{"formula": "CaGa₄S₇", "sg": "Pmn2₁, No. 31", "xc": "r²SCAN", "calculated E_g (nonpolar reference) [eV]": 2.28}
{"formula": "BaAlNbO₅", "sg": "C2/c, No. 15", "case": "Si_Al, under the most favorable growth conditions for the defect", "xc": "r2SCAN with HSE06 band edges", "remark": "further charges may be stable", "ΔE_f(q = +1) with the Fermi energy at the VBM [eV]": -3.57}
{"formula": "Rb₃Tm₂ScTe₆", "sg": "C2/m, No. 12", "xc": "HSE", "remark": "4f levels left out", "calculated energy gap [eV]": 1.84}
{"formula": "V₂MoFe(1 1 1) surface", "sg": "Fm3̄m, No. 225", "case": "outermost layer a half layer of Fe, subsurface V", "xc": "r²SCAN", "magnetic moment within the atomic spheres of the uppermost Fe atoms [μ_B]": 2.83, "magnetic moment within the atomic spheres of the uppermost V atoms [μ_B]": 1.67, "magnetic moment within the atomic spheres of the uppermost Mo atoms [μ_B]": 0.64}
{"formula": "Zr₃AuO", "sg": "Cmcm, No. 63", "xc": "r²SCAN", "Zr 4d orbital occupancy per atom": 3.0, "occupied Zr 4d band center relative to the Fermi level [eV]": -2.26, "Au 5d orbital occupancy per atom": 9.4, "occupied Au 5d band center relative to the Fermi level [eV]": -5.56, "O 2p orbital occupancy per atom": 4.8, "occupied O 2p band center relative to the Fermi level [eV]": -7.34}
{"formula": "C₁₃H₁₄ClN₃O₂", "sg": "P2₁, No. 4", "xc": "r2SCAN+rVV10", "N 2p orbital occupancy per atom": 3.0, "occupied N 2p band centre relative to the VBM [eV]": -5.57, "Cl 3p orbital occupancy per atom": 5.1, "occupied Cl 3p band centre relative to the VBM [eV]": -3.14}
{"formula": "In₃SiCN₃", "sg": "Pm, No. 6", "xc": "r²SCAN", "CBM effective mass [m_e]": 0.15}
{"formula": "BiSb3S6", "sg": "P21/m", "case": "holes", "xc": "HSE06 + SOC", "peak thermoelectric power factor per relaxation time at 300 K [×10¹⁰ W/(m K² s)]": 7.2, "peak thermoelectric power factor per relaxation time at 600 K [×10¹⁰ W/(m K² s)]": 12, "peak thermoelectric power factor per relaxation time at 900 K [×10¹⁰ W/(m K² s)]": 16}
{"formula": "Ta₂Fe₅SiB₂", "sg": "P4/mbm, No. 127", "xc": "r²SCAN", "formation energy from the elements [eV per atom]": -0.35}
{"formula": "Ba₃OTe₂", "sg": "P3̄m1, No. 164", "xc": "OFR2", "cell volume per atom [Å^3/atom]": 33.4}
{"formula": "FeB-type LaSi", "sg": "Pnma", "case": "(001) surface", "xc": "r2SCAN+rVV10", "surface energy γ [J m-2]": 1.13}
{"formula": "AsO2", "sg": "C2/c", "xc": "HSE", "calculated energy gap [eV]": 3.52}
{"formula": "ordered Mg₀.₅Cd₀.₅Te₀.₂₅Se₀.₇₅", "sg": "C2, No. 5", "xc": "r2SCAN+rVV10", "mean Bader basin volume V_Bader of Mg [Å³]": 7.0, "mean Bader basin volume V_Bader of Cd [Å³]": 22.6, "mean Bader basin volume V_Bader of Te [Å³]": 48.8, "mean Bader basin volume V_Bader of Se [Å³]": 40.6}
{"formula": "Ca₃ZnAl₄O₁₀", "sg": "Pca2₁, No. 29", "xc": "r²SCAN", "shear modulus μ [GPa]": 59.8, "elastic modulus (E) [GPa]": 151, "lateral contraction ratio ν": 0.26, "crystal density [g/cc]": 3.28, "bulk modulus under hydrostatic loading [GPa]": 104, "universal elastic anisotropy (A_U)": 0.08}
{"formula": "Ga2TeSe", "case": "sheet, two layers, parallel, Se over a hollow", "xc": "PET-MAD-S 1.6+D3(BJ) (machine-learned potential)", "binding energy per unit area between the two layers [J m-2]": 0.284}
{"formula": "La₃Ir₂Zn₃", "sg": "Cmcm, No. 63", "xc": "r²SCAN", "D(E_F) with spin-orbit interaction [per eV per atom]": 0.69, "cohesive energy with SOC [eV per atom]": 4.17}
{"formula": "SrScZn2Ga2", "sg": "P-3m1", "case": "on the lattice of SrYZn2Ga2", "xc": "GGA-PBEsol", "lowest optical phonon frequency at Γ (imaginary shown as negative) [cm⁻¹]": 77.40}
{"formula": "SmTbO₂Br₂", "sg": "P4mm, No. 99", "xc": "r2SCAN+rVV10 shifted to the HSE06 gap", "remark": "4f levels left out", "direct absorption onset at α = 1 μm⁻¹ [eV]": 6.10, "calculated onset–gap separation (E_onset − E_gap) [eV]": 0.56, "direct absorption onset at α = 10 μm⁻¹ [eV]": 6.36, "absorption coefficient at 589 nm from direct transitions [per μm]": 0.00, "η_max of an ideal 0.5 μm thick solar cell (direct transitions only) [%]": 0.0}
{"formula": "LiSrBO3", "sg": "P21/c", "xc": "r2SCAN + SOC", "valence-band spin splitting Δ_v [meV]": 0.00, "linear spin-splitting coefficient for holes [eV Å]": 0.00, "spin splitting of the conduction band [meV]": 0.00, "linear spin-splitting coefficient of the conduction band [eV Å]": 0.00}
{"formula": "Cs₃NaPu₂Cl₉", "sg": "P3̄m1, No. 164", "xc": "r2SCAN+rVV10", "D(E_F) with spin-orbit interaction [per eV per atom]": 0.37}
{"formula": "TiMoZn₄", "sg": "F4̄3m, No. 216", "xc": "r²SCAN", "R at λ = 450 nm [%]": 56, "R at λ = 550 nm [%]": 56, "R at λ = 633 nm [%]": 57, "R at λ = 650 nm [%]": 58}
{"formula": "AgSnF6", "sg": "P-1", "xc": "PBEsol+U", "remark": "without LO-TO splitting", "highest phonon wavenumber at q = 0 (without LO–TO splitting) [cm⁻¹]": 582}
{"formula": "CsCuUSe₃", "sg": "Cmcm, No. 63", "xc": "r2SCAN+rVV10", "crystal density [g/cc]": 6.42}
{"formula": "LaRuAl₄Si₂", "sg": "P4/mmm, No. 123", "xc": "r²SCAN", "elastic stiffness constant C11 [GPa]": 178, "elastic stiffness constant C12 [GPa]": 75.0, "elastic stiffness constant C13 [GPa]": 63.8, "elastic stiffness constant C33 [GPa]": 174, "elastic stiffness constant C44 [GPa]": 63.2, "elastic stiffness constant C66 [GPa]": 58.1}